Calculated properties

monoclinic Pd$_{4}$Zn$_{3}$Al$_{2}$ (space group C2/m) by DFT-r2SCAN → volume of the unit cell (18 atoms) 253.8 Å³
trigonal CsKTeSe (space group P3m1) by DFT-HSE06 → volume of the conventional unit cell 180.9 Å³, number of atoms in the cell 4, volume per atom 45.23 Å³
rhombohedral RbHf$_{4}$S$_{8}$ (space group R$\bar{3}$m) by r²SCAN+rVV10 → unit cell volume (hexagonal axes) 1094 Å³, number of formula units Z 3, volume per atom 28.06 Å³
perovskite KZnF$_{3}$ (space group Pm$\bar{3}$m) by r²SCAN+D4 → cell volume (Z = 1) 65.85 Å³
cubic Mn$_{3}$Rh (space group Pm$\bar{3}$m) by DFT-r2SCAN (remark: doubtful: a missing or small moment may come from starting with too little spin, or none) → unit cell volume (4 atoms) 45.30 Å³, volume per atom 11.32 Å³
spinel CdAl$_{2}$Se$_{4}$ by PET-MAD-S 1.6 (machine-learned potential) → unit cell volume 1280 Å³, number of atoms in the cell 56, volume per atom 22.85 Å³
orthorhombic Ti$_{2}$CN (space group Cmmm) by DFT-PBEsol → cell volume V (24 atoms) 230.1 Å³
orthorhombic Ti$_{2}$CoPd$_{3}$Ge$_{3}$ (space group Amm2) by DFT-PBEsol → unit-cell volume (18 atoms) 265.9 Å³
Ba2SrY (space group Pmmm) by PET-MAD-S 1.6 (machine-learned potential) → unit cell volume 196.7 Å³, number of formula units Z 1
Ba2HfTiRh2P4 (space group C222) by r²SCAN-L → unit cell volume 429.0 Å³, number of formula units Z 2
Ba2RuInO6 (space group Fm-3m) by DFT-r2SCAN (remark: not the ground state) → cell volume V (40 atoms) 554.6 Å³
tetragonal Ag$_{2}$CuSn (space group P4/mmm) by PET-OMat-S (machine-learned potential) → volume of the conventional unit cell (4 atoms) 71.51 Å³
orthorhombic ZrTi$_{5}$AgIn (space group Pmm2) by DFT-PBEsol → unit-cell volume 140.1 Å³, number of atoms in the cell 8
NiB2 (space group Pmmn) by PET-OMat-S (machine-learned potential) → volume of the unit cell (Z = 2) 48.05 Å³
tetragonal LaYRu$_{3}$Si$_{3}$ (space group P4/nmm) by DFT-r2SCAN → unit cell volume (16 atoms) 293.0 Å³
tetragonal SrSnO$_{3}$ (space group P4/mbm) by DFT-r2SCAN → volume of the unit cell (10 atoms) 132.8 Å³
anatase TiO$_{2}$ by rigid-ion Morse (force field) → unit cell volume (12 atoms) 137.0 Å³, volume per atom 11.41 Å³
monoclinic NbV$_{15}$P$_{64}$ (space group C2) by DFT-r2SCAN → unit cell volume (160 atoms) 2661 Å³
tetragonal YSc$_{2}$SnC (space group P4/mmm) by MACE-MPA-0 (machine-learned potential) → volume of the conventional unit cell 101.2 Å³, number of formula units Z 1
monoclinic LaLu$_{3}$Co$_{2}$Sn$_{5}$ (space group Cm) by DFT-PBEsol → unit cell volume (Z = 2) 492.8 Å³, volume per atom 22.40 Å³
rhombohedral Ge$_{5}$HfN$_{8}$ (space group R$\bar{3}$m) by PET-MAD-S 1.6 (machine-learned potential) → conventional cell volume (hexagonal axes, Z = 3) 440.4 Å³
BiSO (space group I4/mmm) by DFT-PBEsol → volume of the unit cell 222.1 Å³, number of formula units Z 4, volume per atom 18.51 Å³
tetragonal TiV$_{4}$Mo$_{3}$ (space group P4/mmm) by DFT-PBEsol → volume of the unit cell (8 atoms) 112.8 Å³, volume per atom 14.10 Å³
W2AlN (space group P63/mmc) by PET-OMat-S (machine-learned potential) → cell volume (8 atoms) 103.4 Å³